At the DFT-r2SCAN level, CsGaBP₂O₈(OH) (P2₁/c) shows a nearest-neighbour bond length d(H–O) of 0.96 Å, a nearest-neighbour bond length d(B–O) of 1.46 Å, a nearest-neighbour bond length d(P–O) of 1.51 Å, a nearest-neighbour bond length d(Ga–O) of 1.91 Å and a nearest-neighbour bond length d(Cs–O) of 3.08 Å.

According to r2SCAN+U, Mo₂O₃ (molybdenum sesquioxide) (Ia3̄) has a theoretical density of 6.41 g/cm3 and a decomposition energy (negative if stable) of 86 meV atom⁻¹.

According to r2SCAN+U+rVV10, KSrCoBr₅ (C2/c) has an energy above the convex hull of 66 meV atom⁻¹ and a theoretical density of 3.45 g/cm3.

According to r2SCAN+rVV10, LaScTe₃ (Pnma) has a root-mean-square displacement of La along one axis at 298 K of 0.116 Å, a root-mean-square displacement of Sc along one axis at 298 K of 0.102 Å and a root-mean-square displacement of Te along one axis at 298 K of 0.109 Å.

According to DFT-r2SCAN, CuAgAu (C2/m) has a ⟨ε_2^inter⟩ (800–2500 nm) of 27.

According to r2SCAN+rVV10, the trigonal HfSe₂ (0001)/orthorhombic BaZnOS (010) interface has a work of separation per unit area of 0.247 J/m^2, a shortest nearest-neighbor distance across the interface of 3.17 Å and an interfacial dipole energy of -0.0117 eV.

At the r2SCAN+U level, Cu₂Ti₃O₈ (C2/m) shows a lowest optical phonon frequency at Γ of 95 cm-1.

According to DFT-HSE06, In₂S₃ (indium sulphide) (Cc) (-3% uniaxial strain parallel to [010]) has a m_e* of 0.24 m_0.

According to r2SCAN+rVV10 and r2SCAN, BaSrSiS₄ (P2₁/m) has a phonon frequency ω of the mode with the highest Raman intensity of 408 cm-1, an integrated intensity of the strongest Raman line as a percentage of the total of 35, an absolute Raman efficiency of the dominant peak of 320 ×10⁻⁹ per cm per sr, a Raman efficiency summed over all modes of 910 ×10⁻⁹ per cm per sr and a directionally averaged high-frequency permittivity of 4.46.

According to DFT-r2SCAN, the 197Au Mössbauer spectrum of MgHfAu₂ (Fm3̄m) has a nuclear quadrupole splitting of Au of 0.00 mm/s.

At the DFT-r2SCAN level, RuSb₂O₆ (P4₂/mnm) shows a magnetic polarization J of 0.022 T and a spin polarization at the Fermi level of -86 %.

According to DFT-r2SCAN, LaMg₂Zn₃ (P6/mmm) has a width of the photon-energy range with hyperbolic dispersion of 0.00 eV and a ⟨ε_2^inter⟩ (800–2500 nm) of 36.

At the DFT-r2SCAN level, Y₅Pt₃ (P6₃/mcm) shows a width of the photon-energy range with hyperbolic dispersion of 0.00 eV and a ⟨ε_2^inter⟩ (800–2500 nm) of 44.

According to DFT-r2SCAN, LaNi2Zn10 (Fmmm) has a colour parameter L* of 84, a color coordinate a* of -2, a b* of 0.00 and a C* value in CIELAB color space of 2.

According to DFT-r2SCAN, La₁₂YIn₃ (P4/mmm) has a nearest-neighbour bond length d(La–In) of 3.58 Å, a distance between nearest lanthanum atoms of 3.60 Å and a nearest-neighbour bond length d(La–Y) of 3.63 Å.

At the DFT-r2SCAN level, HfPdAg (Cmcm) shows a formation energy per atom of -0.49 eV atom⁻¹.

At the r2SCAN+rVV10 level, Y₃MnTe (P2₁/m) shows a number of electrons in occupied 4d states per Y atom of 2.2, an occupied Y 4d band center relative to the Fermi level of -1.63 eV, a number of electrons in occupied 3d states per Mn atom of 5.5, an occupied Mn 3d band center relative to the Fermi level of -3.21 eV, a number of electrons in occupied 5s states per Te atom of 1.6 and an occupied Te 5s band center relative to the Fermi level of -12.56 eV.

At the HSE06 + spin-orbit coupling level, In0.375Al0.1875Ga0.4375As/GaAs0.875Sb0.125 on InP(001) shows a conduction-band offset (second layer minus the first layer) of -0.0421 eV, a valence-band offset (first layer minus the second layer) of -0.315 eV, a calculated band gap E_g of the first layer of 0.926 eV and a calculated band gap E_g of the second layer of 0.569 eV.

According to r2SCAN+rVV10, CaLa₂Te₄ (Cmcm) has an avg. Bader charge (Ca) of 1.52 e, an avg. Bader charge (La) of 1.74 e and an avg. Bader charge (Te) of -1.25 e.

According to AK13, Na₂ScInI₆ (R3) has a ⟨ε_∞⟩ of 3.893 and a long-wavelength refractive index n_∞ averaged over polarisation directions of 1.973.

According to DFT-r2SCAN, NdZnSn (P6₃/mmc) has a theoretical density of 7.32 g/cm3, a decomposition energy (negative if stable) of -86 meV atom⁻¹ and a density of states at the Fermi energy of 0.17 per eV per atom.

According to DFT-HSE06, Ca₃CuAsSe₂ (P6₃/mmc) has a calculated direct band gap of 2.03 eV and a calculated E_g^SOC of 0.98 eV.

At the DFT-r2SCAN level, Cu₃MnS₄ (Pmn2₁) shows a cell volume per atom of 18.4 A^3/atom.

At the N12 level, AgCuIn₂Te₄ (I4̄2m) ((001) in-plane biaxial strain of -2%) shows a strain energy per atom of 4.377 meV atom⁻¹ and a mean in-plane stress σ_∥ (positive = tensile) of -1.060 GPa.

According to DFT-r2SCAN, Ni₃Bi₄ (C2/m) has a formation energy per atom of 0.02 eV atom⁻¹.

At the HSE06, as a correction to r2SCAN+rVV10 level, the (010) surface of LiGaO2 (Pna21) shows a HSE06 depth of the valence band maximum below the vacuum level of 7.95 eV and an electron affinity χ of the lowest-energy surface calculated with HSE06 of 2.83 eV.

At the PET-OMat-S (machine-learned potential) level, HgBiAs (R3m) (remark: doubtful: it relaxed to a cell whose proportions differ from the given one's by over 8%) shows an elastic tensor component C44 of 4.94 GPa, a Poisson's ratio ν_H in the Hill approximation of 0.330, a longitudinal wave speed c_L in a polycrystal of 1.831 km/s, a polycrystalline transverse sound velocity of 0.923 km/s and a Debye temperature derived from elastic moduli of 96.82 K.

According to r2SCAN+rVV10, Zn₃Te₂Se (Cc) has a highest phonon frequency ω_max of 229 cm-1, a highest zone-center longitudinal optical phonon frequency of 229 cm-1, an average phonon wavenumber of 137 cm-1, a Debye temperature from the first moment of the phonon density of states of 263 K, a largest phonon band gap of 7 cm-1 and a vibrational zero-point energy of 25.5 meV atom⁻¹.

At the DFT-HSE06 level, Rb₂Bi₂US₆ (C2/m) shows a calculated band gap of 2.69 eV.

According to DFT-r2SCAN, LuZnPO (R-3m) (-2.4% uniaxial strain along [0001]) has a cell volume per atom of 15.6 A^3/atom.

According to DFT-r2SCAN, ScZrAs₂ (I4₁/amd) has a cell volume per atom of 20.3 A^3/atom.

According to DFT-r2SCAN, Ni₅GeP (P4/mmm) has a nearest-neighbour bond length d(Ni–P) of 2.22 Å, a nearest-neighbour bond length d(Ni–Ge) of 2.51 Å and a distance between nearest nickel atoms of 2.51 Å.